When ScZrRu (C2/m) is calculated with r2SCAN, the plasma frequency ω<sub>p</sub> is 3.61 eV, the Fermi velocity v<sub>F</sub> (rms) is 3.13 ×10⁵ m/s, the ρλ is 13.0 ×10⁻¹⁶ Ω m², the lowest Drude plasma frequency is 3.28 eV, the maximum plasma frequency is 3.94 eV and the resistivity × MFP along the best axis is 10.5 ×10⁻¹⁶ Ω m². We ran r²SCAN+rVV10 on the interface between Sb(0001) and Ga<sub>2</sub>O<sub>3</sub>(100) (β-gallia type) (remark: this method failed a lab check: a work of adhesion's change between two substrates) and found that its interfacial work of separation is 0.32 J m⁻², its adhesion energy W<sub>ad</sub> (capped at twice the metal's surface energy) is 0.32 J m⁻² and its wetting angle θ is 86 deg. We ran r2SCAN on Na4ScNp3S8 (R-3m) and found that its electron band mass is 0.53 m0. We ran r2SCAN on ordered Hf<sub>0.5</sub>Zr<sub>0.5</sub>Al (No. 123) and found that its formation enthalpy is -0.4 eV/atom.